SrIr2Al9 (space group P6/mmm); r2SCAN; minimum Ir–Al interatomic distance: 2.35 Å; minimum Sr–Al interatomic distance: 3.59 Å
NaHg2GaCl4 (space group P1); r²SCAN+rVV10; minimum Ga–Cl interatomic distance: 2.18 Å; minimum Na–Cl interatomic distance: 2.74 Å; minimum Na–Hg interatomic distance: 3.11 Å
RbTl2PbBr5 (space group Immm); r²SCAN+rVV10; minimum Pb–Br interatomic distance: 2.84 Å; minimum Tl–Br interatomic distance: 3.15 Å; minimum Rb–Br interatomic distance: 3.93 Å
Y2HfN3 (space group I4/mmm); r2SCAN; minimum Hf–N interatomic distance: 2.24 Å; minimum Y–N interatomic distance: 2.35 Å
FeGeOSe (space group P212121); r2SCAN; minimum Ge–O interatomic distance: 1.83 Å; minimum Fe–O interatomic distance: 1.93 Å; minimum Ge–Se interatomic distance: 2.56 Å
Zr6NbRh2 (space group C2/m); r2SCAN; minimum Zr–Rh interatomic distance: 2.72 Å; minimum Zr–Nb interatomic distance: 2.92 Å
IrWTe4 (space group Cm); r²SCAN+rVV10; minimum W–Te interatomic distance: 2.59 Å; minimum Ir–Te interatomic distance: 2.66 Å
YNi2Ge3 (space group I4/mmm); r2SCAN; minimum Ni–Ge interatomic distance: 2.32 Å; minimum Y–Ge interatomic distance: 3.05 Å
C16H14BrNO2 (space group P21); r²SCAN+rVV10; minimum C–H interatomic distance: 1.08 Å; minimum C–O interatomic distance: 1.20 Å; minimum C–N interatomic distance: 1.33 Å; nearest-neighbour C–C distance: 1.39 Å; minimum C–Br interatomic distance: 1.90 Å
Ba4AgTlI2 (space group P2/m); r²SCAN+rVV10; minimum Ba–Ag interatomic distance: 3.39 Å; minimum Ba–Tl interatomic distance: 3.40 Å; minimum Ba–I interatomic distance: 3.63 Å
suzukiite (BaVSi2O7); r²SCAN+U; minimum Si–O interatomic distance: 1.60 Å; minimum V–O interatomic distance: 1.60 Å; minimum Ba–O interatomic distance: 2.75 Å
CaLa2Rh2 (space group P4/mbm); r2SCAN; minimum La–Rh interatomic distance: 3.01 Å; minimum Ca–Rh interatomic distance: 3.08 Å
Na3CoGa3O8 (space group R-3m); r²SCAN+U; minimum Co–O interatomic distance: 1.90 Å; minimum Ga–O interatomic distance: 1.99 Å; minimum Na–O interatomic distance: 2.36 Å
α-PbCl2-type MnF2; r²SCAN+U; minimum Mn–F interatomic distance: 2.16 Å
BaGaSn (space group P-6m2); r2SCAN; minimum Ga–Sn interatomic distance: 2.66 Å; minimum Ba–Ga interatomic distance: 3.71 Å
Ta6NiSn2 (space group P-62m); r2SCAN; minimum Ta–Ni interatomic distance: 2.48 Å; minimum Ta–Sn interatomic distance: 2.85 Å